{"formula": "Mo3SSe3Te2", "sg": "P3m1", "case": "on the lattice of Zr3SSe3Te2", "xc": "r2SCAN+rVV10", "average nearest-neighbor distance ⟨dNN⟩ [Å]": 2.617, "⟨d⟩ from the Mo site to its 6 NNs [Å]": 2.659}
{"formula": "MgTl2Se4", "sg": "R-3m", "case": "on the lattice of MgIn2Se4", "xc": "r2SCAN+D3(BJ)", "average nearest-neighbor distance ⟨dNN⟩ [Å]": 2.615, "⟨d⟩ from the Tl site to its 4 NNs [Å]": 2.657}
{"formula": "VW₂", "sg": "I4/mmm", "case": "cell parameters taken from VMn₂", "xc": "r²SCAN", "average nearest-neighbor distance ⟨dNN⟩ [Å]": 2.422, "⟨d⟩ from the W site to its 14 NNs [Å]": 2.615}
{"formula": "Sr₂AlBiO₆", "sg": "I4/m", "case": "(100)-oriented surface, 11.1-Å-thick slab", "xc": "HSE06", "average nearest-neighbor distance ⟨dNN⟩ [Å]": 2.007, "slab thickness d between the centres of the outermost atoms [Å]": 10.94, "smallest interatomic separation [Å]": 1.745}
{"formula": "Pt₃Fe₃Cu₂", "sg": "Cmmm", "case": "cell parameters taken from Ni₃Fe₃Cu₂", "xc": "r²SCAN", "average nearest-neighbor distance ⟨dNN⟩ [Å]": 2.465, "⟨d⟩ from the Pt site to its 12 NNs [Å]": 2.528}
{"formula": "KAgZn₃O₄", "sg": "Cm", "case": "(010) in-plane biaxial strain of +2.4%, no out-of-plane cell relaxation", "xc": "HSE06", "average nearest-neighbor distance ⟨dNN⟩ [Å]": 2.079, "shortest Ag–X distance (X in the first shell) [Å]": 2.249, "d_max from Ag to its first coordination shell [Å]": 2.356}
{"formula": "NbWGe4", "sg": "C2/m", "case": "(110) surface, 12.4 Å film", "xc": "r²SCAN", "average nearest-neighbor distance ⟨dNN⟩ [Å]": 2.663, "slab thickness d between the centres of the outermost atoms [Å]": 11.30, "smallest interatomic separation [Å]": 2.621}
{"formula": "ordered In₀.₅Al₀.₅P₀.₅As₀.₅", "sg": "Pmm2", "case": "cell parameters taken from InGaPAs", "xc": "r²SCAN", "average nearest-neighbor distance ⟨dNN⟩ [Å]": 2.480, "⟨d⟩ from the Al site to its 4 NNs [Å]": 2.424}
{"formula": "Cr₂CoB₂", "sg": "P4/mbm", "case": "(101)-oriented surface, 5.2-Å-thick slab", "xc": "r²SCAN", "average nearest-neighbor distance ⟨dNN⟩ [Å]": 1.972, "slab thickness d between the centres of the outermost atoms [Å]": 4.761, "smallest interatomic separation [Å]": 1.724}
{"formula": "Ti6Bi2N", "case": "(0001) film, about 14 Å thick (on the ordered crystal's own axes), with Sb for the outermost Bi", "xc": "PBEsol", "average nearest-neighbor distance ⟨dNN⟩ [Å]": 2.248, "thickness between the outermost atoms [Å]": 12.15, "nearest-neighbour distance from a substitution site to the rest of the slab [Å]": 2.975}
{"formula": "Ti₈In", "sg": "I4/mmm", "case": "(100)-oriented surface, 4.4-Å-thick slab", "xc": "r²SCAN", "average nearest-neighbor distance ⟨dNN⟩ [Å]": 2.736, "slab thickness d between the centres of the outermost atoms [Å]": 2.742, "smallest interatomic separation [Å]": 2.663}
{"formula": "CuIn₃", "sg": "P2₁/m", "case": "(010)-oriented surface, 11.8-Å-thick slab", "xc": "r²SCAN", "average nearest-neighbor distance ⟨dNN⟩ [Å]": 2.729, "slab thickness d between the centres of the outermost atoms [Å]": 11.12, "smallest interatomic separation [Å]": 2.692}